DFT results

We ran DFT-r2SCAN on Ba<sub>3</sub>Sr<sub>2</sub>Al<sub>5</sub>Sn (No. 187) and found that its L* (CIELAB colour) is 77, its CIELAB red-green coordinate a* is 2, its b* coordinate in CIELAB colour space is 6 and its C* is 6.

When CuZn<sub>6</sub>Ga<sub>2</sub> (No. 71) is calculated with DFT-r2SCAN, the L* (CIELAB colour) is 85, the CIELAB red-green coordinate a* is 9, the b* coordinate in CIELAB colour space is -4 and the C* is 10.

We ran r2SCAN+rVV10 on SnTe<sub>5</sub> (No. 10) and found that its L* (CIELAB colour) is 89, its CIELAB red-green coordinate a* is -2, its b* coordinate in CIELAB colour space is -1 and its C* is 2.

When Ba3Ge2N2 (P21/m) is calculated with r2SCAN+rVV10, the L* (CIELAB colour) is 64, the CIELAB red-green coordinate a* is -1, the b* coordinate in CIELAB colour space is 3 and the C* is 3.

We ran r2SCAN+rVV10 on KCuZrTe<sub>2</sub>Se (No. 63) and found that its L* (CIELAB colour) is 69, its CIELAB red-green coordinate a* is -1, its b* coordinate in CIELAB colour space is 11 and its C* is 11.

We ran DFT-r2SCAN on LaMg<sub>3</sub> (No. 194) and found that its L* (CIELAB colour) is 85, its CIELAB red-green coordinate a* is -2, its b* coordinate in CIELAB colour space is 7 and its C* is 8.

When CuBrCl<sub>3</sub> (No. 2) is calculated with r2SCAN+rVV10, the L* (CIELAB colour) is 48, the CIELAB red-green coordinate a* is 16, the b* coordinate in CIELAB colour space is -15 and the C* is 22.

We ran DFT-r2SCAN on YPt<sub>6</sub>B<sub>2</sub> (No. 191) and found that its L* (CIELAB colour) is 78, its CIELAB red-green coordinate a* is -4, its b* coordinate in CIELAB colour space is -4 and its C* is 6.

We ran DFT-r2SCAN on YScAg<sub>4</sub> (No. 123) and found that its L* (CIELAB colour) is 77, its CIELAB red-green coordinate a* is -5, its b* coordinate in CIELAB colour space is 6 and its C* is 8.

When SrGe (No. 63) is calculated with DFT-r2SCAN, the L* (CIELAB colour) is 69, the CIELAB red-green coordinate a* is 2, the b* coordinate in CIELAB colour space is -5 and the C* is 5.

When YAg<sub>6</sub>Ge<sub>2</sub> (No. 123) is calculated with DFT-r2SCAN, the L* (CIELAB colour) is 82, the CIELAB red-green coordinate a* is -1, the b* coordinate in CIELAB colour space is 13 and the C* is 13.

We ran DFT-r2SCAN on Pd<sub>2</sub>Cu<sub>4</sub>Au<sub>3</sub> (No. 12) and found that its L* (CIELAB colour) is 82, its CIELAB red-green coordinate a* is 0.00, its b* coordinate in CIELAB colour space is 6 and its C* is 6.